Calculated properties

- Br2ILi [P63/mmc, no. 194]: DFT-HSE06 volume of the conventional unit cell (Z = 2) 255.4 Å³
- cobalt monoboride [I41/amd, no. 141]: DFT-r2SCAN volume of the conventional unit cell (Z = 8) 122.7 Å³
- Al2Cr3Mn [P4mm, no. 99]: DFT-PBEsol volume of the conventional unit cell 71.64 Å³, number of atoms in the cell 6
- Bi2Ge3O9 [P63/m]: PBE0 volume of the conventional unit cell (28 atoms) 430.1 Å³
- Ga4Sr [I4/mmm, no. 139]: DFT-PBE volume of the conventional unit cell (Z = 2) 220.6 Å³
- BaGe3HfO9 [P321, no. 150]: DFT-r2SCAN volume of the conventional unit cell (Z = 3) 620.3 Å³
- yttrium niobate [P2/c, no. 13]: DFT-PBEsol volume of the conventional unit cell 144.3 Å³, number of atoms in the cell 12
- BaBi2S4 [R-3m, no. 166]: r²SCAN+rVV10 volume of the conventional unit cell (hexagonal axes, 21 atoms) 583.3 Å³
- PbS2Zn [P3m1, no. 156]: DFT-PBEsol volume of the conventional unit cell (4 atoms) 101.6 Å³
- CaMg3Pt [P21/m]: DFT-r2SCAN volume of the conventional unit cell (10 atoms) 230.0 Å³, volume per atom 23.00 Å³
- Mo3S8Ta [P-6m2, no. 187]: r²SCAN+D3(BJ) volume of the conventional unit cell (Z = 1) 218.9 Å³, volume per atom 18.24 Å³
- pyrite-type magnesium ditelluride: DFT-PBEsol volume of the conventional unit cell 343.0 Å³, number of formula units Z 4
- AsBrZr [Pmmn, no. 59]: r²SCAN+rVV10 volume of the conventional unit cell 160.0 Å³, number of atoms in the cell 6
- hexagonal cadmium selenide: Stillinger-Weber (force field) volume of the conventional unit cell (4 atoms) 110.7 Å³
- Br9Rb3Sb2 [P-3c1, no. 165]: r²SCAN+rVV10 volume of the conventional unit cell 1001 Å³, number of formula units Z 2
- As2Ge5Mn [P3m1, no. 156]: DFT-r2SCAN volume of the conventional unit cell (16 atoms) 369.1 Å³, volume per atom 23.07 Å³